Computed values

Formula  System  Functional  Remark  Result
Si→In substitution at the NiSi(101)/Si(111) junction interface  1.95×10¹⁴ per cm²  r²SCAN  an idealized interface; this method failed its lab check  energy relative to the main interface site (in place of Si, in the third atomic layer of NiSi) 0.34 eV; energy relative to the main interface site (in place of Si, in the interior of NiSi) 1.07 eV
Li in an interfacial interstitial site of the Si₀.₅Ge₀.₅/Ge(001) heterostructure  1.55×10¹⁴ per cm²  r²SCAN  the alloy is an ordered stand-in  energy relative to the main interface site (as an interstitial, in the interior of Ge) 0.07 eV; energy relative to the main interface site (as an interstitial, in the interface) 0.00 eV; energy relative to the main interface site (as an interstitial, in the interior of Si0.5Ge0.5) -0.11 eV
tin impurity on the gallium site at the Al(001)/GaAs(001) interface, arsenic-terminated  1.56×10¹⁴ per cm²  r²SCAN  an idealized interface; this method failed its lab check on Si and Ge  energy relative to the main interface site (in place of Ga, in the interior of GaAs) 0.76 eV; energy relative to the main interface site (in place of Ga, in the sixth atomic layer of GaAs) 0.52 eV; energy relative to the main interface site (in place of Ga, in the fourth atomic layer of GaAs) 0.30 eV; energy relative to the main interface site (in place of Ga, in the second atomic layer of GaAs) 0.00 eV
TiN(001)/Si(001) interface with Te substituted for Si  1.35×10¹⁴ per cm²  HSE06  a lone dopant may differ; an idealized interface; the same calculation in r2SCAN failed its lab check  energy relative to the main interface site (in place of Si, in the interior of Si) 3.12 eV; energy relative to the main interface site (in place of Si, in the third atomic layer of Si) 1.67 eV; energy relative to the main interface site (in place of Si, in the first atomic layer of Si) 0.00 eV
Si→Bi substitution at the WSi₂(110)/Si(111) junction interface  1.95×10¹⁴ per cm²  r²SCAN  the contact is strongly strained; a lone dopant may differ; an idealized interface; this method failed its lab check  energy relative to the main interface site (in place of Si, in the interior of Si) 0.92 eV; energy relative to the main interface site (in place of Si, in the sixth atomic layer of Si) 0.86 eV; energy relative to the main interface site (in place of Si, in the third atomic layer of Si) 0.27 eV; energy relative to the main interface site (in place of Si, in the second atomic layer of Si) 0.15 eV; energy relative to the main interface site (in place of Si, in the first atomic layer of Si) 0.00 eV; energy relative to the main interface site (in place of Si, in the interior of WSi2) 4.50 eV
P_Ge or P_Si at the Si₀.₅Ge₀.₅/Si(110) interface  1.19×10¹⁴ per cm²  r²SCAN  the alloy is an ordered stand-in  energy relative to the main interface site (in place of Si, in the interior of Si) 0.00 eV; energy relative to the main interface site (in place of Si, in the fifth atomic layer of Si) 0.00 eV; energy relative to the main interface site (in place of Si, in the third atomic layer of Si) 0.01 eV; energy relative to the main interface site (in place of Si, in the second atomic layer of Si) 0.00 eV; energy relative to the main interface site (in place of Si, in the first atomic layer of Si) 0.01 eV; energy relative to the main interface site (in place of Ge, in the interior of Si0.5Ge0.5) 0.03 eV
CoSi₂(001)/Si₀.₅Ge₀.₅(001) interface with B substituted for Ge or Si  1.62×10¹⁴ per cm²  HSE06  another sort of site lies lower; the contact is strongly strained; an idealized interface; the same calculation in r2SCAN failed its lab check  energy relative to the main interface site (in place of Si, in the interior of Si0.5Ge0.5) 0.97 eV; energy relative to the main interface site (in place of Si, in the third atomic layer of Si0.5Ge0.5) 0.72 eV; energy relative to the main interface site (in place of Ge, in the first atomic layer of Si0.5Ge0.5) 0.13 eV; energy relative to the main interface site (in place of Si, in the first atomic layer of CoSi2) 0.00 eV; energy relative to the main interface site (in place of Si, in the interior of CoSi2) 1.73 eV
Sc substituting for Ni at the NiSi(101)/Si(111) interface  1.95×10¹⁴ per cm²  HSE06  another sort of site lies lower; a lone dopant may differ; an idealized interface; the same calculation in r2SCAN failed its lab check  energy relative to the main interface site (as an interstitial, in the interface) -0.31 eV; energy relative to the main interface site (in place of Ni, in the second atomic layer of NiSi) 0.00 eV; energy relative to the main interface site (in place of Ni, in the interior of NiSi) 2.03 eV
Ge in place of Si at the interface of SiO2 on 4H-SiC(0001)  1.74×10¹⁴ per cm²  HSE06  energies inside the oxide are probably several eV too high; an idealized interface; this method failed its lab check  energy relative to the main interface site (in place of Si, in the interior of 4H-SiC) 0.12 eV; energy relative to the main interface site (in place of Si, in the third atomic layer of 4H-SiC) 0.00 eV; energy relative to the main interface site (in place of Si, in the interior of SiO2) 2.56 eV
Cl in an interfacial interstitial site of the Si₀.₅Ge₀.₅/Si(111) heterostructure  1.95×10¹⁴ per cm²  r²SCAN  the alloy is an ordered stand-in  energy relative to the main interface site (as an interstitial, in the interior of Si) 0.23 eV; energy relative to the main interface site (as an interstitial, in the interface) 0.00 eV; energy relative to the main interface site (as an interstitial, in the interior of Si0.5Ge0.5) -0.03 eV